Simulation summary

C11H13N5O6 in P-1 / r2SCAN + SOC / valence spin splitting 0.00 meV / valence spin splitting coefficient α 0.00 eV Å / conduction spin splitting 0.00 meV / conduction spin splitting coefficient α 0.00 eV Å
I6K5Rb in C2/m / r2SCAN + SOC / valence spin splitting 0.00 meV / valence spin splitting coefficient α 0.00 eV Å / conduction spin splitting 0.00 meV / conduction spin splitting coefficient α 0.00 eV Å
Ag2PbP2O7 in P-1 / r2SCAN + SOC / valence spin splitting 0.00 meV / valence spin splitting coefficient α 0.00 eV Å / conduction spin splitting 0.00 meV / conduction spin splitting coefficient α 0.00 eV Å
AgAlO2 (silver aluminium oxide) in P63/mmc / r2SCAN + SOC / valence spin splitting 0.00 meV / valence spin splitting coefficient α 0.00 eV Å / conduction spin splitting 0.00 meV / conduction spin splitting coefficient α 0.00 eV Å
Ba3Sc2O5F2 in I4/mmm / r2SCAN + SOC / valence spin splitting 0.00 meV / valence spin splitting coefficient α 0.00 eV Å / conduction spin splitting 0.00 meV / conduction spin splitting coefficient α 0.00 eV Å
2H-LiNbSe2 in P63/mmc / r2SCAN + SOC / valence spin splitting 0.00 meV / valence spin splitting coefficient α 0.00 eV Å / conduction spin splitting 0.00 meV / conduction spin splitting coefficient α 0.00 eV Å
Li2Cu2TiS4 in I-42m / r2SCAN + SOC / valence spin splitting 0.00 meV / conduction spin splitting 0.00 meV
MgS2O7 (magnesium disulfate) in P-1 / r2SCAN + SOC / valence spin splitting 0.00 meV / valence spin splitting coefficient α 0.00 eV Å / conduction spin splitting 0.00 meV / conduction spin splitting coefficient α 0.00 eV Å